Computed values

When CuMoF8 [I-4m2] is calculated with r²SCAN+U, the unit cell volume is 244.2 Å³, the number of atoms in the cell is 20 and the volume per atom is 12.21 Å³.